r2SCAN+rVV10 gives orthorhombic BaAg2SiTe4 (space group I222) a normalized first moment of the occupied Te 5s projected density of states about EF of -11.84 eV, an electron occupation of the 5p subshell per tellurium atom of 4.7 and a normalized first moment of the occupied Te 5p projected density of states about EF of -3.31 eV.
HSE06 + spin-orbit coupling gives Sb2OSe2 (space group C2/m) an intrinsic conductivity normalised by the scattering time τ along the axis of highest σ at 900 K of 0.016 ×10¹⁸ per Ω m s, an undoped σ/τ along the second-best conducting axis at 900 K of 0.0018 ×10¹⁸ per Ω m s and an undoped conductivity-to-relaxation-time ratio in the third most conductive principal direction at 900 K of 0.0014 ×10¹⁸ per Ω m s.
r2SCAN+U+rVV10 predicts that monoclinic AgCuBr3 (space group C2/c) has a principal component of the electric field gradient at the copper site of -0.99 ×10²¹ V/m², an asymmetry parameter of the electric field gradient at Cu of 0.57, a magnitude of CQ(Cu) of 5.26 MHz and a Cu NQR frequency ν_NQR (highest line) of 2.77 MHz.
r²SCAN gives rhombohedral BaMg2Cu (space group R3m) a calculated density of 3.499 g/cc, an average distance from each atom to its closest neighbor of 2.927 angstrom, a lattice parameter a of 4.799 angstrom, a unit cell dimension c of 17.81 angstrom and a mean distance between the copper site and the 7 closest atoms of 2.893 angstrom.
r2SCAN+U shifted to the HSE06 gap predicts that monoclinic NaPb2MnF11 (space group C2/m) has a calculated absorption onset relative to the band gap of 0.30 eV, a direct-transition absorption onset at α = 10 × 10⁴ cm⁻¹ of 2.19 eV, a coefficient of direct absorption for 589 nm light of 6.4 per μm and an ideal solar cell efficiency η (thickness L = 0.5 μm, direct absorption) of 23.9 %.
r²SCAN predicts that interstitial H in Mg2GeO4 (space group Fd-3m) has a V(host + one H atom) − V(host) of 10.2 Å3 and a Δμ_tot of the cell upon incorporation of a single H atom of 0.00 Bohr magnetons.
r²SCAN gives GdCuCr4S8 (space group F-43m) a shear modulus μ of 23 GPa and a Young's modulus E of 63 GPa.
r²SCAN gives tetragonal W2MoN6 (space group I41/amd) a ΔHf of -0.24 eV/atom.